compound  space group  functional  result
K2CuBe3P3  P63mc  r2SCAN+rVV10  crystallographic density D_x 2.68 g/cm3; formation energy with respect to competing phases 57 meV atom⁻¹; E_coh per atom 3.57 eV atom⁻¹
ScVCrSn  F-43m  r2SCAN+rVV10  crystallographic density D_x 6.18 g/cm3; E_coh per atom 4.43 eV atom⁻¹